Experiments find that UPt3 has a Sommerfeld coefficient of 416 mJ/(mol K²).
Experiments find that Sc3NiC4 has a Sommerfeld coefficient of 7.704 mJ/(mol K²).